According to r2SCAN, TiCoIrGa [F-43m] has a net magnetization of 0.00 μ_B/atom.
At the PBEsol level, CrIr<sub>2</sub>Rh [I-4m2] shows a net magnetization of 0.28 μ_B/atom.
At the HSE06 level, Co<sub>4</sub>Fe [R-3m] shows a net magnetization of 2.08 μ_B/atom. Measurements on Fe0.2Co0.8 (alloy) find a saturation moment per atom of 1.95 μB.
At the r2SCAN level, Mo<sub>4</sub>AgB<sub>4</sub>Sb [I-42m] shows a net magnetization of 0.00 μ_B/atom.